DFT results

Q: What does PBEsol give for In4AlAs2NSb2 (Cm, monoclinic) (remark: doubtful: the cell and its end members may not have kept one structure)?
A: The enthalpy of mixing ΔH_mix from the Cm end members In4AlAs3Sb2 and In4AlN3Sb2 is 74.20 meV atom⁻¹.